Simulation summary

According to r2SCAN+rVV10, NaTl2SbBr6 (space group P21/c) has a hull distance of 14 meV atom⁻¹, a crystal binding energy relative to isolated atoms of 2.76 eV per atom, a mass density of 5.36 g/cm^3 and a formation energy per atom including spin-orbit coupling of -0.970 eV per atom.
At the r2SCAN level, SnCuLa3S7 (space group P6_3) shows a modulus of rigidity (Hill average) of 27.34 GPa, a modulus of elasticity (Hill average) of 70.83 GPa, a C11 of 107.9 GPa, a C12 of 34.45 GPa and a C13 of 47.72 GPa.
According to r2SCAN+rVV10, BiSc5Sb4 (space group Immm) has a 11 component of the elastic stiffness tensor in Voigt notation of 123 GPa, a 12 component of the elastic stiffness tensor in Voigt notation of 24.8 GPa, a 13 component of the elastic stiffness tensor in Voigt notation of 66.2 GPa, a 22 component of the elastic stiffness tensor in Voigt notation of 164 GPa, a 23 component of the elastic stiffness tensor in Voigt notation of 24.7 GPa and a 33 component of the elastic stiffness tensor in Voigt notation of 122 GPa.
At the SCAN level, Ti3Cu2Ga3 (space group P-62m) shows a calculated energy band gap of 0.0 eV.
According to r2SCAN+rVV10, PtTeSe4 (space group C2/m) has an exfoliation energy of 19.9 meV/Å², an exfoliation energy per atom of 83 meV atom⁻¹ and an exfoliation energy relative to a lower-energy bulk stacking of 21.4 meV/Å².
According to r2SCAN, RuMgBi2O6 (space group P2_1/c) has a nearest-neighbour bond length d(Ru–O) of 1.95 Å, a nearest-neighbour bond length d(Mg–O) of 2.08 Å and a nearest-neighbour bond length d(Bi–O) of 2.28 Å.
According to r2SCAN, cesium fluorosulfonate (space group P2_1/c) has a root-mean-square displacement of Cs along one axis at 298 K of 0.163 Å, a root-mean-square displacement of S along one axis at 298 K of 0.156 Å, a root-mean-square displacement of O along one axis at 298 K of 0.213 Å and a root-mean-square displacement of F along one axis at 298 K of 0.240 Å.
According to r2SCAN+rVV10, amorphous Ta0.51Al0.49Ox (remark: a learned potential made the glass; this method failed its lab check; its conductivities tend to be low) has a harmonic (Allen-Feldman) thermal conductivity at 100 K of 0.348 W/(m K), a harmonic (Allen-Feldman) thermal conductivity at 150 K of 0.492 W/(m K), a harmonic (Allen-Feldman) thermal conductivity at 200 K of 0.599 W/(m K), a harmonic (Allen-Feldman) thermal conductivity at 250 K of 0.680 W/(m K), a harmonic (Allen-Feldman) thermal conductivity at 400 K of 0.822 W/(m K) and a harmonic (Allen-Feldman) thermal conductivity at 500 K of 0.871 W/(m K).